First-principles data

r²SCAN run on Gd₃VO₆ (Cmc2₁) finished: total magnetic moment per formula unit = 0.00 Bohr magnetons
r²SCAN+U run on NaMn2F6 (R3) (remark: the magnetic order is undecided) finished: total magnetic moment per formula unit = 0.00 Bohr magnetons
r²SCANh run on TlLa16In14IrO48 (P-1) finished: total magnetic moment per formula unit = 0.00 Bohr magnetons
r²SCAN run on Sr₂CuSi (R3m) finished: total magnetic moment per formula unit = 0.00 Bohr magnetons
r²SCAN run on VO (C2/m) finished: total magnetic moment per formula unit = 0.00 Bohr magnetons
r²SCAN+U run on PbMgFe2O6 (R3) finished: total magnetic moment per formula unit = 0.00 Bohr magnetons
LDA run on GeMo₂SnTe₆ (R3) finished: total magnetic moment per formula unit = 0.00 Bohr magnetons
r²SCAN run on NiPtGe₂ (P2₁/m) finished: total magnetic moment per formula unit = 0.00 Bohr magnetons
HSE run on ThTe₂ (Fm-3m) finished: total magnetic moment per formula unit = 0.00 Bohr magnetons
r²SCAN run on Hf₈Zr₇WO₃₂ (P1) (remark: the magnetic order is undecided) finished: total magnetic moment per formula unit = 2.00 Bohr magnetons
GGA-PBEsol run on WMn₂Al (P4/mmm) (remark: doubtful; other calculations of this phase find no net moment) finished: total magnetic moment per formula unit = 0.69 Bohr magnetons
GGA-PBEsol run on KMoO3F (Pnma) finished: total magnetic moment per formula unit = 0.00 Bohr magnetons
r²SCAN+rVV10 run on CuF (I4/mmm) finished: total magnetic moment per formula unit = 0.08 Bohr magnetons
r²SCAN+U+rVV10 run on MnCr₃V₃O₇(OH)₇ (P1) (remark: the magnetic order is undecided) finished: total magnetic moment per formula unit = 19.00 Bohr magnetons
r²SCAN run on SrB₂CrO₆ (P-1) finished: total magnetic moment per formula unit = 2.0 Bohr magnetons
r²SCAN+rVV10 run on Mn₂Ga₂S₅ (P-3m1) finished: total magnetic moment per formula unit = 0.00 Bohr magnetons
r²SCAN+rVV10 run on RbAuSe₂ (P2/m) finished: total magnetic moment per formula unit = 0.00 Bohr magnetons
PBEsol+SOC run on SrCrF₆ (R-3m) (remark: another spin order may be lower) finished: total magnetic moment per formula unit = 2.00 Bohr magnetons
r²SCAN run on Ca₃V₂O₈ (R-3m) finished: total magnetic moment per formula unit = 0.00 Bohr magnetons
GGA-PBEsol run on TaCo (P-6m2) (remark: another spin order may be lower) finished: total magnetic moment per formula unit = 0.73 Bohr magnetons
r²SCAN run on Cu₂RuO₆ (P6₃/mcm) finished: total magnetic moment per formula unit = 2.00 Bohr magnetons
r²SCAN+rVV10 run on TiMn2Ni3Sb3 (Imm2) finished: total magnetic moment per formula unit = 9.0 Bohr magnetons
r²SCAN run on HfTaW₂ (R3m) finished: total magnetic moment per formula unit = 0.00 Bohr magnetons
HSE run on NiMnCr₄Se₈ (F-43m) (remark: doubtful; another spin order may be lower) finished: total magnetic moment per formula unit = 15.00 Bohr magnetons